Computed values

At the r2SCAN+U level, Ca2FeNbO6 (P21/c) (at 300 K) shows a κ<sub>L</sub> along a of 5.2 W/mK, a LTC along the b-axis of 4.7 W/mK and a lattice thermal conductivity κ<sub>l</sub> in the c direction of 5.2 W/mK.
According to rMS-RPBEl, Al<sub>2</sub>InN<sub>3</sub> (No. 164) (under uniaxial strain of +2% in the [1-100] direction) has an average volume per atom of 10 Å³ per atom.
At the r2SCAN with HSE06 band edges level, a F<sub>O</sub> center in In<sub>2</sub>Sr<sub>2</sub>O<sub>5</sub> (No. 12) (Wyck. 2a, frac. coords. 0 0 0, most defect-favoring growth limit) shows a formation energy E<sub>f</sub> of the defect with charge +1 for a Fermi level at the top of the valence band of -2.18 eV and a formation energy E<sub>f</sub> of the defect with charge 0 for a Fermi level at the top of the valence band of 0.83 eV.
According to r2SCAN with HSE06 band edges, F on O's site in SrSnSi3O9 (P-6c2) (site 12l at 0.09 0.4 0.11) has an E<sub>ZPL</sub> (hole capture, initial charge -1) of 4.29 eV, a lattice relaxation energy for hole capture by the -1 charge state of 2.62 eV, an average phonon energy for hole capture in charge state -1 of 47 meV, a classical barrier for nonradiative hole capture in charge state -1 of 0.27 eV, a peak photon energy emitted if hole capture by the -1 charge state is radiative of 1.67 eV and a FWHM at 300 K of the luminescence from hole capture by a centre of charge -1 of 0.97 eV.